Computed values

r2SCAN gives zircon-type ytterbium arsenate an average Bader volume of Yb of 11.6 Å³, an average Bader volume of As of 7.6 Å³ and an average Bader volume of O of 14.2 Å³.

r²SCAN+U+rVV10 predicts that triclinic C7H13FeNO9 (P-1) has an average Bader volume of N of 13.2 Å³, an average Bader volume of H of 2.7 Å³, an average Bader volume of Fe of 9.7 Å³, an average Bader volume of C of 8.1 Å³ and an average Bader volume of O of 16.6 Å³.

r2SCAN gives InSn (P21/m) an average Bader volume of In of 26.2 Å³ and an average Bader volume of Sn of 28.2 Å³.

r2SCAN gives rhombohedral AgMgF3 (R-3) an average Bader volume of Ag of 18.9 Å³, an average Bader volume of Mg of 4.5 Å³ and an average Bader volume of F of 14.3 Å³.

r²SCAN+rVV10 predicts that orthorhombic CsPd2Bi (Pmmn) has an average Bader volume of Cs of 39.8 Å³, an average Bader volume of Pd of 24.2 Å³ and an average Bader volume of Bi of 31.8 Å³.

r2SCAN predicts that MgAl3 (Pm-3m) has an average Bader volume of Mg of 5.9 Å³ and an average Bader volume of Al of 21.1 Å³.

r²SCAN+U predicts that monoclinic ZnNiP2O7 (P2_1/c) has an average Bader volume of Zn of 9.8 Å³, an average Bader volume of Ni of 9.3 Å³, an average Bader volume of P of 2.7 Å³ and an average Bader volume of O of 13.5 Å³.

r2SCAN predicts that orthorhombic YNbO2(SeO3)2 (Cmce) has an average Bader volume of Y of 12.0 Å³, an average Bader volume of Nb of 9.3 Å³, an average Bader volume of Se of 14.6 Å³ and an average Bader volume of O of 14.0 Å³.

r²SCAN+rVV10 gives rhombohedral BTe (R-3m) an average Bader volume of B of 9.8 Å³ and an average Bader volume of Te of 31.7 Å³.

r2SCAN gives tetragonal LaMgAl3 (I-4m2) an average Bader volume of La of 25.1 Å³, an average Bader volume of Mg of 7.0 Å³ and an average Bader volume of Al of 26.7 Å³.

r²SCAN+rVV10 predicts that monoclinic IrSe2Br12 (C2/m) has an average Bader volume of Ir of 15.5 Å³, an average Bader volume of Se of 16.9 Å³ and an average Bader volume of Br of 33.7 Å³.

r2SCAN predicts that orthorhombic SrCaCuSi3 (Fmmm) has an average Bader volume of Sr of 18.6 Å³, an average Bader volume of Ca of 14.6 Å³, an average Bader volume of Cu of 20.2 Å³ and an average Bader volume of Si of 25.1 Å³.

r²SCAN+rVV10 predicts that monoclinic Sr2GeSe3 (C2/c) has an average Bader volume of Sr of 19.3 Å³, an average Bader volume of Ge of 21.0 Å³ and an average Bader volume of Se of 36.9 Å³.

r2SCAN gives orthorhombic Y3NS2 (Immm) an average Bader volume of Y of 14.7 Å³, an average Bader volume of N of 18.3 Å³ and an average Bader volume of S of 25.6 Å³.

r2SCAN predicts that orthorhombic Mg8Pt2Zn (Immm) has an average Bader volume of Mg of 7.3 Å³, an average Bader volume of Pt of 51.1 Å³ and an average Bader volume of Zn of 44.3 Å³.

r2SCAN gives cubic Y12Co6Cu (Im-3) an average Bader volume of Y of 20.2 Å³, an average Bader volume of Co of 25.6 Å³ and an average Bader volume of Cu of 38.6 Å³.

r2SCAN gives tetragonal Co3RhAl4 (P4/mmm) an average Bader volume of Co of 17.9 Å³, an average Bader volume of Rh of 21.0 Å³ and an average Bader volume of Al of 5.1 Å³.

r2SCAN gives tetragonal Hf2ZrNbN (P4/mmm) an average Bader volume of Hf of 17.1 Å³, an average Bader volume of Zr of 16.1 Å³, an average Bader volume of Nb of 26.9 Å³ and an average Bader volume of N of 11.7 Å³.

r2SCAN gives cubic Ru2WGa (Fm-3m) an average Bader volume of Ru of 15.9 Å³, an average Bader volume of W of 13.9 Å³ and an average Bader volume of Ga of 11.2 Å³.

r2SCAN predicts that orthorhombic IrPSe (Pca2_1) has an average Bader volume of Ir of 17.1 Å³, an average Bader volume of P of 14.1 Å³ and an average Bader volume of Se of 18.4 Å³.

r2SCAN predicts that tetragonal Ca2NiIr3Si4 (P-4m2) has an average Bader volume of Ca of 12.4 Å³, an average Bader volume of Ni of 14.1 Å³, an average Bader volume of Ir of 25.9 Å³ and an average Bader volume of Si of 11.9 Å³.

r2SCAN predicts that tetragonal YScRh4Ga2 (P4/mmm) has an average Bader volume of Y of 12.5 Å³, an average Bader volume of Sc of 9.4 Å³, an average Bader volume of Rh of 19.0 Å³ and an average Bader volume of Ga of 13.6 Å³.

r²SCAN+rVV10 predicts that orthorhombic Cs3ICl6 (Pbam) has an average Bader volume of Cs of 37.6 Å³, an average Bader volume of I of 29.9 Å³ and an average Bader volume of Cl of 33.8 Å³.

r²SCAN+rVV10 predicts that SOCl2 (P21/c) has an average Bader volume of S of 13.9 Å³, an average Bader volume of Cl of 29.7 Å³ and an average Bader volume of O of 18.0 Å³.

r²SCAN+U predicts that tetragonal Ra3Fe2O6 (I4/mmm) has an average Bader volume of Ra of 26.3 Å³, an average Bader volume of Fe of 9.6 Å³ and an average Bader volume of O of 14.2 Å³.

r2SCAN predicts that monoclinic CoFeS4 (P2/m) has an average Bader volume of Co of 9.5 Å³, an average Bader volume of Fe of 9.3 Å³ and an average Bader volume of S of 16.2 Å³.

r2SCAN gives orthorhombic MgAg6Zn5 (Cmmm) an average Bader volume of Mg of 5.8 Å³, an average Bader volume of Ag of 19.3 Å³ and an average Bader volume of Zn of 13.7 Å³.

r2SCAN predicts that Zr5Rh4Cu (P4/mmm) has an average Bader volume of Zr of 13.9 Å³, an average Bader volume of Rh of 21.9 Å³ and an average Bader volume of Cu of 18.6 Å³.

r2SCAN predicts that orthorhombic La2Mn3Ge5 (Ibam) has an average Bader volume of La of 22.1 Å³, an average Bader volume of Mn of 14.1 Å³ and an average Bader volume of Ge of 21.9 Å³.

r2SCAN gives NaAmTiO4 (P21/m) an average Bader volume of Na of 9.0 Å³, an average Bader volume of Am of 17.0 Å³, an average Bader volume of Ti of 7.0 Å³ and an average Bader volume of O of 14.2 Å³.

r2SCAN gives orthorhombic SrNiSn4 (Cmcm) an average Bader volume of Sr of 19.7 Å³, an average Bader volume of Ni of 16.1 Å³ and an average Bader volume of Sn of 27.9 Å³.

r2SCAN predicts that orthorhombic CaBi2O4 (Pnma) has an average Bader volume of Ca of 12.2 Å³, an average Bader volume of Bi of 18.0 Å³ and an average Bader volume of O of 14.4 Å³.